Simulation summary

tetradymite-type Bi2Te2Se [No. 166] by optB86b-vdW -> step in the vacuum level across a free layer 0.00 eV